Computed values

Within PBE, neodymium oxybromide in P4/nmm, tetragonal is found to have a unit cell volume (Z = 2) of 147.6 Å³ and a volume per atom of 24.60 Å³.
SiGe in R3m, rhombohedral was studied in GFN1-xTB (tight binding), where its unit cell volume (hexagonal axes) equals 1250 Å³ and its number of formula units Z equals 27.
Zr2FeNaO6 in Amm2, orthorhombic was studied in PBEsol (remark: not the ground state), where its unit cell volume (Z = 2) equals 277.0 Å³.
PtVSe2Te2 in P3m1, trigonal was studied in r2SCAN+D3(BJ), where its unit cell volume (6 atoms) equals 139.6 Å³ and its volume per atom equals 23.27 Å³.
Within PBE+D3(BJ), HfPtSe4 in P2/m is found to have a unit cell volume of 134.4 Å³ and a number of formula units Z of 1.
Within r2SCAN, Sn2PdNi in P21/m, monoclinic is found to have a unit cell volume (8 atoms) of 145.8 Å³ and a volume per atom of 18.23 Å³.
Within PBE, C in Fd-3m is found to have a unit cell volume (8 atoms) of 45.63 Å³.
Within r2SCAN, Zn4BaO5 in Pmn21, orthorhombic is found to have a unit cell volume (Z = 8) of 1054 Å³ and a volume per atom of 13.18 Å³.
Within PET-MAD-S 1.6 (machine-learned potential), GeSi5 in Imm2 is found to have a unit cell volume of 246.7 Å³ and a number of atoms in the cell of 12.
Cd2HgSe3 in Imm2 was studied in PET-OMat-S (machine-learned potential), where its unit cell volume (Z = 2) equals 362.5 Å³.
Within r2SCAN, IGZO in Imma, orthorhombic is found to have a unit cell volume of 322.2 Å³, a number of atoms in the cell of 28 and a volume per atom of 11.51 Å³.
Within r2SCAN+D3(BJ), lithium hexafluorostannate in P321, trigonal is found to have a unit cell volume of 299.1 Å³, a number of atoms in the cell of 27 and a volume per atom of 11.08 Å³.
Ba3Sc2W2O12 in Pn-3m was studied in r2SCAN, where its unit cell volume (38 atoms) equals 532.8 Å³ and its volume per atom equals 14.02 Å³.
Within PET-OMat-S (machine-learned potential), PtW in P4/mmm, tetragonal is found to have a unit cell volume (Z = 1) of 31.18 Å³.
Within TPSS, NiAs-type nickel selenide is found to have a unit cell volume (Z = 2) of 60.98 Å³.
Within r2SCAN, KHf4N5 in R-3m is found to have a unit cell volume (hexagonal axes) of 387.9 Å³, a number of formula units Z of 3 and a volume per atom of 12.93 Å³.
W3Ti2HfN6 in P3m1, trigonal was studied in PET-OMAD-S (machine-learned potential), where its unit cell volume equals 120.7 Å³ and its number of formula units Z equals 1.
Within PBEsol, rock-salt lanthanum antimonide is found to have a unit cell volume (8 atoms) of 268.3 Å³ and a volume per atom of 33.54 Å³.
Within PBE, Ba2CoWO6 in Fm-3m is found to have a unit cell volume (40 atoms) of 542.0 Å³.
Within SevenNet-0 (machine-learned potential), Hg7CdS5Se3 in P3m1, trigonal is found to have a unit cell volume (16 atoms) of 453.8 Å³ and a volume per atom of 28.36 Å³.
Zn2Zr4O in C2/m, monoclinic was studied in r2SCAN, where its unit cell volume (14 atoms) equals 245.3 Å³ and its volume per atom equals 17.52 Å³.
Ni8B3C in P422 was studied in HSE06, where its unit cell volume (12 atoms) equals 101.5 Å³.
Within r2SCAN, magnesium germanide in P-62m, hexagonal is found to have a unit cell volume (Z = 3) of 177.8 Å³.
VMnCsF6 in P-31c, trigonal was studied in SevenNet-0 (machine-learned potential), where its unit cell volume equals 357.5 Å³, its number of atoms in the cell equals 18 and its volume per atom equals 19.86 Å³.
Within r2SCAN, InAl5Zr12N6 in P-62m, hexagonal is found to have a unit cell volume (24 atoms) of 397.9 Å³.
Ir3Ni2Cu in P3m1 was studied in PET-OMat-S (machine-learned potential), where its unit cell volume equals 78.84 Å³ and its number of atoms in the cell equals 6.
MgCu2-type Pt2Tm was studied in r2SCAN+D4, where its unit cell volume (24 atoms) equals 433.2 Å³ and its volume per atom equals 18.05 Å³.
AlP in Pbca was studied in r2SCAN, where its unit cell volume equals 344.0 Å³ and its number of formula units Z equals 8.
L21 GaCo2Hf was studied in HSE06 (remark: doubtful), where its unit cell volume equals 235.4 Å³, its number of atoms in the cell equals 16 and its volume per atom equals 14.71 Å³.
Within PBE, Bi2SnTe4 in Fmmm, orthorhombic is found to have a unit cell volume of 1003 Å³, a number of formula units Z of 4 and a volume per atom of 35.83 Å³.
Within optPBE-vdW, W2Mo4RuAg in Pmmm is found to have a unit cell volume of 127.8 Å³ and a number of atoms in the cell of 8.
Sr2CdZrO5 in Ima2 was studied in r2SCAN, where its unit cell volume (36 atoms) equals 563.8 Å³ and its volume per atom equals 15.66 Å³.